Task: estimate the RPA result for α-SnSe in Pnma (on the r2SCAN+rVV10 structure).
Answer: binding energy per atom relative to free atoms 3.33 eV/atom
In experiments on it, the cohesive energy is 619 kJ/mol (heats of formation).

Q: What does r2SCAN give for PdCrO2 in R-3m, #166?
A: The binding energy per atom relative to free atoms is 5.01 eV/atom.

Task: estimate the RPA result for 1T-TiS2 (on the r2SCAN+rVV10 structure).
Answer: binding energy per atom relative to free atoms 4.76 eV/atom
Measurements on TiS2 (P-3m1) find a cohesive energy of 326.2 kcal/mol (CdI2 type).

Task: estimate the r2SCAN result for cubic BaZrO3.
Answer: binding energy per atom relative to free atoms 6.85 eV/atom